{"formula": "Cu3Gd3Sb4", "sg": "No. 220", "case": "at 300 kelvin", "xc": "r2SCAN", "frequency below which heat is carried (50%) [cm-1]": 37, "frequency below which heat is carried (90%) [cm-1]": 110}
{"formula": "Ca4SbAsO", "sg": "No. 107", "case": "at 600 kelvin", "xc": "r2SCAN", "frequency below which heat is carried (50%) [cm-1]": 55, "frequency below which heat is carried (90%) [cm-1]": 219}
{"formula": "Ag2Al2Te3Se", "sg": "C2", "case": "at 300 K", "xc": "r2SCAN+rVV10", "frequency below which heat is carried (50%) [cm-1]": 21, "frequency below which heat is carried (90%) [cm-1]": 88}
{"formula": "CdMg3O4", "sg": "No. 47", "case": "at 600 kelvin", "xc": "r2SCAN", "frequency below which heat is carried (50%) [cm-1]": 87, "frequency below which heat is carried (90%) [cm-1]": 369}
{"formula": "Sr3Al3Ge2SbO14", "sg": "P321", "case": "at 600 K", "xc": "r2SCAN", "frequency below which heat is carried (50%) [cm-1]": 62, "frequency below which heat is carried (90%) [cm-1]": 355}
{"formula": "LiVPO4", "sg": "Cmcm", "case": "at 600 K", "xc": "r2SCAN+U", "frequency below which heat is carried (50%) [cm-1]": 100, "frequency below which heat is carried (90%) [cm-1]": 214}
{"formula": "ZrAl8C7", "sg": "R-3m", "case": "at 600 K", "xc": "r2SCAN", "frequency below which heat is carried (50%) [cm-1]": 162, "frequency below which heat is carried (90%) [cm-1]": 416}
{"formula": "ZnGeAsP", "sg": "No. 160", "case": "at 300 kelvin", "xc": "r2SCAN", "frequency below which heat is carried (50%) [cm-1]": 55, "frequency below which heat is carried (90%) [cm-1]": 106}